{"compound": "GaS5ScSr2", "space_group": "Cmc21", "method": "r²SCAN", "spontaneous polarisation [μC/cm²]": 33.7, "switching barrier upper bound [meV/atom]": 176, "polar well depth upper bound [meV/atom]": 176, "ideal switching field upper bound [MV/cm]": 87.5, "non-polar reference's energy above the crystal [meV/atom]": 176}
{"compound": "Ba4S5Sn", "space_group": "I4", "method": "r2SCAN+rVV10", "spontaneous polarisation [μC/cm²]": 13.1, "switching barrier upper bound [meV/atom]": 22.3, "polar well depth upper bound [meV/atom]": 22.3, "ideal switching field upper bound [MV/cm]": 14.4, "non-polar reference's energy above the crystal [meV/atom]": 22.3}